tetragonal HfTaTi2N4 (I-4m2) was studied in PET-MAD-S 1.6 (machine-learned potential), where its unit cell volume (Z = 2) equals 165.7 Å³.
monoclinic FeSn23Ge8Te32 (Cm) was studied in r2SCAN+rVV10, where its unit cell volume equals 3942 Å³, its number of atoms in the cell equals 128 and its volume per atom equals 30.80 Å³.
cubic BaWF6 (Fm-3m) was studied in DFT-PBEsol, where its unit cell volume equals 740.8 Å³ and its number of formula units Z equals 4.
Within WC, Pb2Hg2ZnS5 (I-4m2) is found to have a unit cell volume of 553.5 Å³ and a number of formula units Z of 2.